When AuGaClBr3 in No. 1 is calculated with PBEsol (remark: doubtful), the ρ_calc is 4.428 g/cm3, the avg. NN distance rNN is 2.305 Å and the lattice parameter a is 6.050 Å.
We ran r2SCAN+rVV10 with HSE06 band edges on the point defect Cl(O) in beta-PbO (remark: further charges may be stable) and found that its ε(+/-) − Ev is 2.95 eV and its Ec − ε(+/-) is 0.01 eV.